Simulation summary

Within DFT-HSE06, NaCuSe (No. 129) is found to have a net moment of 0.00 μB per atom.
KBaAu2 (Fm-3m) was studied in DFT-PBEsol, where its energy of formation equals -0.41 eV per atom.